Computed values

GGA-PBE gives Sn3C (space group P3m1) a conventional cell volume (Z = 1) of 97.26 Å³.
r²SCAN gives MgCa₆Sr (space group R-3m) a conventional cell volume (hexagonal axes, Z = 3) of 1015 Å³.
r²SCAN predicts that LiBeP (space group P4/nmm) has a conventional cell volume (Z = 2) of 78.03 Å³.
HSE gives Mo₂TiN (space group P4/nmm) a conventional cell volume (8 atoms) of 100.5 Å³ and a volume per atom of 12.57 Å³.
PET-OMAD-S (machine-learned potential) predicts that ordered KMg₀.₅Cd₀.₅P (space group P-4m2) has a conventional cell volume of 147.6 Å³ and a number of atoms in the cell of 6.
MACE-MPA-0 (machine-learned potential) predicts that AlIn₃P₂As₂ (space group Cm) has a conventional cell volume of 420.6 Å³ and a number of formula units Z of 2.
r²SCAN predicts that Ca2AgF6 (space group P42/mnm) has a conventional cell volume (Z = 2) of 277.4 Å³.
r²SCAN gives CsMg3ZnPAs2 (space group Pmm2) a conventional cell volume of 202.5 Å³ and a number of atoms in the cell of 8.